Compound; Space group; Case; Method; Seebeck coefficient at 600 K (doping 1e+18 per cm³) [μV/K]; Seebeck coefficient at 600 K (doping 1e+19 per cm³) [μV/K]; Seebeck coefficient at 600 K (doping 1e+20 per cm³) [μV/K]; Seebeck coefficient at 600 K (doping 1e+21 per cm³) [μV/K]
InBi₂S₄F; C2/m, no. 12; mobile electrons; HSE06+SOC; -638; -440; -245; -84